DFT results

formula, symmetry, method, ρ(300 K) [micro-ohm cm]
MoWTa2C4, #38, r2SCAN meta-GGA, 53.0
W2TaHfSi2, #42, r2SCAN meta-GGA, 52.6
SmPdTl, P-62m, r2SCAN meta-GGA, 53.0
D019 Ir3W, -, r2SCAN meta-GGA, 18.2